Computed values

Crystal; Space group; Case; Method; Electronic specific heat coefficient Cel/T [mJ/(mol K²)]
Co2Cr; Cmcm; (010) surface plane, 6.4 Å film; PBEsol+DMFT; 29.604
B19 TiAu; Pmma; -3% biaxial strain in the (100) plane; PBEsol+DMFT; 13.236